DFT results

When YCrGe3 (P63/mmc) is calculated with DFT (r2SCAN), the elastic constant (C11) is 164 GPa, the elastic constant (C12) is 84.8 GPa, the elastic constant (C13) is 39.3 GPa, the elastic constant (C33) is 135 GPa and the elastic constant (C44) is 43.9 GPa. When In3SnO6 (R-3) is calculated with DFT (r2SCAN), the elastic constant (C11) is 231 GPa, the elastic constant (C12) is 112 GPa, the elastic constant (C13) is 121 GPa, the elastic constant (C33) is 196 GPa, the elastic constant (C44) is 52.8 GPa and the elastic constant (C14) is -5.7 GPa. When BiCoO(AsO4) (P-1) is calculated with r2SCAN+U, the elastic constant (C24) is 3.5 GPa, the elastic constant (C25) is 12.6 GPa, the elastic constant (C26) is 6.7 GPa, the elastic constant (C34) is 6.1 GPa, the elastic constant (C35) is -13.2 GPa and the elastic constant (C36) is 15.8 GPa. We ran DFT (r2SCAN) on Pd6CuZn (P4/mmm) and found that its elastic constant (C11) is 205 GPa, its elastic constant (C12) is 155 GPa, its elastic constant (C13) is 162 GPa, its elastic constant (C33) is 205 GPa, its elastic constant (C44) is 69.0 GPa and its elastic constant (C66) is 61.4 GPa. We ran DFT (r2SCAN) on La3CrAl3Ge2 (P-62m) and found that its elastic constant (C11) is 111 GPa, its elastic constant (C12) is 36.7 GPa, its elastic constant (C13) is 50.4 GPa, its elastic constant (C33) is 154 GPa and its elastic constant (C44) is 75.0 GPa. We ran DFT (r2SCAN) on Cs2S5O16 (P21) and found that its elastic constant (C11) is 21.1 GPa, its elastic constant (C12) is 11.6 GPa, its elastic constant (C13) is 10.3 GPa, its elastic constant (C22) is 17.7 GPa, its elastic constant (C23) is 8.1 GPa and its elastic constant (C33) is 24.8 GPa. We ran DFT (r2SCAN) on HfTi5C5 (C2/m) and found that its elastic constant (C11) is 445 GPa, its elastic constant (C12) is 94.7 GPa, its elastic constant (C13) is 113 GPa, its elastic constant (C22) is 476 GPa, its elastic constant (C23) is 91.1 GPa and its elastic constant (C33) is 459 GPa. We ran DFT (r2SCAN) on Ni3Pd3Sn2 (Pmmm) and found that its elastic constant (C11) is 241 GPa, its elastic constant (C12) is 143 GPa, its elastic constant (C13) is 143 GPa, its elastic constant (C22) is 243 GPa, its elastic constant (C23) is 138 GPa and its elastic constant (C33) is 234 GPa.